First-principles data

SrMnWO6 (space group Pna2_1) by r²SCAN+U => unit cell volume (Z = 4) 433.4 Å³, volume per atom 12.04 Å³